r2SCAN+rVV10 shifted to the HSE06 gap predicts that ThRb2I5Br [I4mm, no. 107] has an ordinary refractive index at 589 nm of 2.04 and a refractive index for 589 nm light polarised parallel to the c-axis of 2.01. r2SCAN shifted to the HSE06 gap + SOC gives Tl3TaSeS3 [R3m] an ordinary refractive index at 589 nm of 2.98 and a refractive index for 589 nm light polarised parallel to the c-axis of 3.03.